First-principles data

Q: What does r²SCAN+rVV10 give for amorphous 53.8Ta2O5–46.2SiO2 (mol%) (remark: a learned potential made the glass)?
A: The harmonic cV at 100 K is 0.141 J/g·K, the harmonic cV at 150 K is 0.209 J/g·K, the harmonic cV at 200 K is 0.262 J/g·K, the harmonic cV at 250 K is 0.304 J/g·K, the harmonic cV at 300 K is 0.337 J/g·K and the harmonic cV at 400 K is 0.383 J/g·K.

Task: estimate the r2SCAN result for amorphous Zr50Nb29Ta21 alloy (remark: a learned potential made the glass; some cells are partly ordered).
Answer: harmonic cV at 100 K 0.167 J/g·K, harmonic cV at 150 K 0.196 J/g·K, harmonic cV at 200 K 0.208 J/g·K, harmonic cV at 250 K 0.214 J/g·K, harmonic cV at 300 K 0.217 J/g·K and harmonic cV at 400 K 0.221 J/g·K